Computed values

Compound  Space group  System  Method  Result
ZnAl2P4H4  I-4  carriers: holes  HSE  minimum effective mass of holes over all directions at the HSE06 level 0.74 m₀; largest principal hole effective mass (HSE06) 0.90 m₀; assured hole DOS mass m_dh calculated with the HSE06 hybrid functional 1.49 m₀; N_v*K* for holes (HSE06) 3.1; assured N_v*K* for holes (HSE06) 2.6; minimum vertical separation between the two highest valence bands near the VBM (HSE06) 0.03 eV
C22H3  P-1  carriers: holes  HSE  minimum effective mass of holes over all directions at the HSE06 level 0.07 m₀; largest principal hole effective mass (HSE06) 3.21 m₀; hole density-of-states effective mass (HSE06) 0.79 m₀; assured hole DOS mass m_dh calculated with the HSE06 hybrid functional 0.54 m₀; N_v*K* for holes (HSE06) 9.5; assured N_v*K* for holes (HSE06) 5.2